When the Sc-Ti-Ni-Ga compound ScTiNi4Ga2 (P-6m2, no. 187) is calculated with DFT-r2SCAN, the ħω_p is 4.05 eV, the root-mean-square Fermi velocity is 3.39 ×10⁵ m/s, the interconnect figure of merit ρλ is 11.0 ×10⁻¹⁶ Ω m², the ħω_p,min is 2.84 eV, the largest principal plasma frequency is 4.53 eV and the ρ_0λ along the best axis is 8.88 ×10⁻¹⁶ Ω m².
When Ge1 O4 Ti1 (P2/c, no. 13) is calculated with HLE17, the calculated band gap is 2.4 eV.
When the Nd-Ga compound Nd3Ga (Pm-3m, no. 221) is calculated with DFT-r2SCAN, the colour parameter L* is 85, the CIELAB a* is -5, the CIELAB b* is 7 and the C* value in CIELAB color space is 9.
We ran r2SCAN+rVV10 on lanthanum gold indium telluride (La2AuInTe5) (Cmc2_1, no. 36) and found that its average Bader charge of La is 1.74 e, its average Bader charge of Au is -0.45 e, its average Bader charge of In is 0.84 e and its average Bader charge of Te is -0.77 e.
We ran DFT-r2SCAN on potassium iron niobium selenide (KFeNbSe3) (P2_1/m, no. 11) and found that its DOS effective mass m_d* of the conduction band is 1.7 m_0, its effective DOS N_c (T = 300 K) is 5.7e+19 cm^-3, its energy separation to the next conduction band of the same spin is 0.09 eV, its hole effective mass is 1.0 m_0, its hole density-of-states effective mass is 2.2 m_0 and its effective density of states in the valence band at 300 K is 8.1e+19 cm^-3.
When the U-Ir-Ga compound UIrGa5 (P4/mmm, no. 123) ([100] axis strained by +1.5%, remaining dimensions unchanged) is calculated with r2SCAN+SOC, the DOS within ~0.2 eV of E_F is 0.562 states/eV per atom.
When the (0 1 0) surface plane of Ca-Au-Zn compound Ca6AuZn5 (Cmmm, no. 65) (15.3 Å thick film) is calculated with DFT-HSE06 (remark: doubtful: it includes the strain energy of another functional's geometry), the surface energy γ is 0.7 J m⁻².
We ran DFT-r2SCAN on barium yttrium tungsten oxide (Ba6Y2W3O18) (R-3m, no. 166) and found that its electron Fröhlich parameter α_e is 5.41 and its average longitudinal optical (LO) phonon energy is 58 meV.
We ran DFT-r2SCAN on the Ba-Ir-Zn-Al compound BaIrZnAl2 (P4/mmm, no. 123) and found that its net magnetization is 0.1 Bohr magnetons per atom.
We ran r2SCAN+rVV10 on As1 Ba3 P1 (Cmmm, no. 65) and found that its DOS effective mass m_d* of the conduction band is 0.37 m_0, its effective DOS N_c (T = 300 K) is 5.7e+18 cm^-3, its energy offset of the second conduction band from the first is 0.20 eV, its hole effective mass is 0.30 m_0, its hole density-of-states effective mass is 0.44 m_0 and its effective density of states in the valence band at 300 K is 7.4e+18 cm^-3.
We ran r2SCAN+rVV10 on lithium mercury iodide (LiHgI3) (P1, no. 1) and found that its calculated minimum direct band gap is 2.03 eV.
When Fe3IrPt6 (P21/m) is calculated with DFT-r2SCAN, the modulus of the Ir atomic spin moment with SO coupling is 0.63 μ_B, the modulus of the Pt atomic spin moment with SO coupling is 0.40 μ_B and the total spin magnetic moment with spin-orbit coupling is 12.67 μB per formula unit.
When Cr1 O1 Te2 Y1 (C2/m, no. 12) is calculated with DFT-r2SCAN, the rms displacement of O along the a axis at 298 K is 0.080 angstrom, the rms displacement of O along the b axis at 298 K is 0.085 angstrom, the rms vibrational amplitude of oxygen in the c direction at 298 K is 0.096 angstrom, the rms displacement of Te along the a axis at 298 K is 0.087 angstrom, the rms displacement of Te along the b axis at 298 K is 0.089 angstrom and the rms vibrational amplitude of tellurium in the c direction at 298 K is 0.096 angstrom.
We ran DFT-r2SCAN on the Ba-Pd-Ga-Sn compound BaPdGaSn (R3m, no. 160) and found that its ε″ (interband, 0.5 eV) is 17, its ε″ (interband, 0.75 eV) is 13, its ε″ (interband, 1 eV) is 19, its ε″ (interband, 1.25 eV) is 27, its ε″ (interband, 1.5 eV) is 17 and its ε″ (interband, 2 eV) is 12.
We ran r2SCAN+rVV10 on Rh2TiTe3 (P21/m) and found that its minimum rhodium–tellurium bond distance d_min is 2.58 angstrom and its minimum rhodium–titanium bond distance d_min is 2.70 angstrom.
We ran DFT-r2SCAN on ZnAl (R-3m) and found that its occupation n_3d per Zn atom is 10, its band center ε_3d − E_F of occupied Zn states is -7.94 eV, its occupation n_3p per Al atom is 2.4 and its band center ε_3p − E_F of occupied Al states is -4.61 eV.